Computed values

1. 1L-ZrNCl/1L-MoSi₂N₄: r2SCAN+rVV10 with HSE06 band edges electron barrier from the lower sheet into the upper -0.978 eV
2. LaYBi2 (C2/m): HISS volume 33.9 Å³/atom
3. Co₅Al (P6̄2m): HSE (remark: doubtful: the cells may be in different spin or electronic states, so their differences needn't come from the stated change) magnetic moment 1.48 μB/atom
4. Mg2Rh3O8 (C2/m): r²SCAN states at the Fermi level 0.36 per eV per atom